Simulation summary

Ba2AlTaO6 (Fm-3m) by r2SCAN meta-GGA → formation energy -3.30 eV per atom
GeSe (F-43m) by r2SCAN+rVV10 → formation energy 0.17 eV per atom; vs measured: GeSe (Pnma): formation enthalpy = -50.3 kJ/mol (298.15 K)
Mn6Fe7 (R-3m) by r2SCAN meta-GGA → formation energy 0.04 eV per atom
RbTlCa2F6 (Fm-3m) by r2SCAN meta-GGA → formation energy -3.49 eV per atom
Y2Cu7Al12 (P-3) by r2SCAN meta-GGA → formation energy -0.32 eV per atom
CaZnSi (Imma) by rVV10 (remark: doubtful: it includes the strain energy of another functional's geometry) → formation energy -0.26 eV per atom
SrAgGaN (P4/nmm) by DFT (PBEsol) → formation energy -0.47 eV per atom
Ti3CoIr2GaAl2 (Amm2) by r2SCAN meta-GGA → formation energy -0.79 eV per atom
KCuSc2S4 (Cmcm) by r2SCAN meta-GGA → formation energy -1.76 eV per atom
LaAlSiS5 (P2_12_12_1) by r2SCAN+rVV10 → formation energy -1.49 eV per atom
Pd5AgSb (P4/mmm) by r2SCAN meta-GGA → formation energy -0.23 eV per atom
Y2NiRh (Amm2) by r2SCAN meta-GGA → formation energy -0.61 eV per atom
GdBiO3 (Cm) by r2SCAN meta-GGA → formation energy -2.46 eV per atom
KNa3Zn2Ge2 (Pm) by r2SCAN meta-GGA → formation energy -0.18 eV per atom
V2TaWGe8 (P-1) by r2SCAN+SOC → formation energy -0.04 eV per atom